At the r2SCAN+U level, TiSnO4 (P-421m) shows a volumetric mass density of 5.66 g/cm^3 and an energy above the convex hull of competing phases of 37 meV per atom.
At the r2SCAN+rVV10 level, amorphous Zn31Mg30In29Ga10 oxide (remark: a learned potential made the glass) shows a specific mass of 5.38 g/cm^3.
At the a learned potential level, glassy Si0.51Al0.34Y0.15O1.755 shows a specific mass of 2.844 g/cm^3, an atomic number density of 72.707 atoms/nm³ and a cation coordination number (average) of 4.430.
According to r2SCAN, GdCo2Ge2 (I4/mmm) has a volumetric mass density of 8.88 g/cm^3.
At the r2SCAN level, cubic ZrH2 shows a volumetric mass density of 5.61 g/cm^3, an energy above the convex hull of competing phases of 10 meV per atom, a crystal binding energy relative to isolated atoms of 4.07 eV atom⁻¹ and a DOS(EF) of 0.52 per eV per atom. As measured, ZrH2 (I4/mmm) has a cohesive energy of 4.19 eV per atom. As measured, ZrH2 (fct, I4/mmm) has a density of 5.61 g/cm³.
According to r2SCAN, ordered NaCuS0.5Se0.5 (Amm2) has a volumetric mass density of 3.443 g/cm^3, an average nearest-neighbour interatomic distance of 2.407 angstrom, an a-axis length of 4.746 angstrom, a b-axis length of 4.215 angstrom, a c-axis length of 13.70 angstrom and a Na-site bond length averaged over the 9 nearest neighbours of 3.164 angstrom.
At the r2SCAN level, Hf12TlGe4C6Bi (P-6) shows a volumetric mass density of 12.23 g/cm^3, a crystal binding energy relative to isolated atoms of 6.73 eV atom⁻¹ and a DOS(EF) of 0.353 per eV per atom.
At the r2SCAN level, GdGe39SbSe32S7 (P1) shows a volumetric mass density of 4.85 g/cm^3, an energy above the convex hull of competing phases of 97 meV per atom and a crystal binding energy relative to isolated atoms of 3.45 eV atom⁻¹.